Simulation summary

Crystal & Symmetry & Theory & Result \\
\hline
Sn2Mg & P-62m & r2SCAN & cell volume 150.0 Å³; number of formula units Z 2 \\
Zn2SnO4 & I-42m & HSE06 & volume of the unit cell 204.7 Å³; number of atoms in the cell 14 \\
1T-HfS2 & P-3m1 & r2SCAN+rVV10 & unit cell volume 66.78 Å³; number of formula units Z 1 \\
Ga2InTlI8 & I-4m2 & r2SCAN+rVV10 & unit cell volume 1063 Å³; number of atoms in the cell 24; volume per atom 44.30 Å³ \\
NiIr2Ti & I-4m2 & SevenNet-0 (machine-learned potential) & unit-cell volume 109.1 Å³; number of formula units Z 2; volume per atom 13.63 Å³ \\
Mo2MgO4 & Fd-3m & r2SCANh & cell volume (56 atoms) 653.0 Å³ \\
CdPb4SeTe4 & R3m & GFN1-xTB (tight binding) & volume of the unit cell (hexagonal axes, 30 atoms) 873.6 Å³; volume per atom 29.12 Å³ \\
CuCa2O3 & Immm & PBEsol & unit cell volume 147.3 Å³; number of formula units Z 2; volume per atom 12.27 Å³ \\
InCu2Au2 & C2/m & r2SCAN & unit cell volume 158.8 Å³; number of atoms in the cell 10 \\
VTa3O10 & Pm & PBEsol & cell volume (14 atoms) 186.5 Å³ \\
Cu2PtZr & P4/mmm & SevenNet-l3i5 (machine-learned potential) & volume of the unit cell (4 atoms) 61.96 Å³ \\
hexagonal NiAgO2 & P63/mmc & r2SCAN & unit cell volume 90.48 Å³; number of atoms in the cell 8; volume per atom 11.31 Å³ \\
Al2O3 & P63/mmc & r2SCAN & unit cell volume (Z = 2) 90.29 Å³ \\
hedenbergite (FeCaSi2O6) & - & revPBE+D3 & conventional cell volume (40 atoms) 448.0 Å³ \\
Cu2Pd3Mg & P-3m1 & rSCAN & unit cell volume (Z = 1) 83.50 Å³; volume per atom 13.92 Å³ \\
TiHf3 & Pm-3m & PET-OMAD-S (machine-learned potential) & cell volume V 81.37 Å³; number of formula units Z 1; volume per atom 20.34 Å³ \\
α-Ba2P2O7 & - & r2SCAN & cell volume (Z = 4) 726.4 Å³; volume per atom 16.51 Å³ \\
CaNaSb & Pnma & r2SCAN+rVV10 & unit cell volume (12 atoms) 344.2 Å³ \\
zinc-blende FeN & F-43m & PET-OMat-S (machine-learned potential) & unit cell volume (Z = 4) 75.41 Å³ \\
BiAsO4 & P21/m & r2SCAN & unit cell volume (12 atoms) 178.3 Å³ \\
galena (PbS) & - & SevenNet-l3i5 (machine-learned potential) & volume of the conventional unit cell (8 atoms) 217.0 Å³; volume per atom 27.12 Å³ \\
GaPt9Cr2 & P4/mmm & r2SCAN & conventional cell volume 178.1 Å³; number of atoms in the cell 12 \\
HgKAs & P63/mmc & SevenNet-l3i5 (machine-learned potential) & unit cell volume (Z = 2) 190.1 Å³ \\
Y4TeSe2S & P2/m & r2SCAN & unit cell volume 197.6 Å³; number of formula units Z 1 \\
CuGeO2 & P3m1 & MACE-MPA-0 (machine-learned potential) & cell volume V (Z = 1) 52.22 Å³ \\
TlBiSe2 & R-3m & PBEsol & unit cell volume (hexagonal axes) 345.4 Å³; number of formula units Z 3 \\
BeBaGeO4 & Pna21 & r2SCAN & unit cell volume 381.9 Å³; number of formula units Z 4 \\
Ta3ZrC4 & Pm-3m & r2SCAN & unit cell volume (8 atoms) 92.16 Å³ \\
ordered La3IrTe1.5Se0.5 & C2/m & r2SCAN+rVV10 & conventional cell volume (24 atoms) 736.8 Å³; volume per atom 30.70 Å³ \\
ordered V3Cr3Ge1.5Si0.5 & Pa-3 & r2SCAN & cell volume V 796.2 Å³; number of atoms in the cell 64 \\
CdClF & R-3m & r2SCAN+rVV10 & unit cell volume (hexagonal axes) 337.1 Å³; number of formula units Z 6; volume per atom 18.73 Å³ \\
Au2Sc & I4/mmm & PBEsol & unit cell volume (6 atoms) 107.0 Å³ \\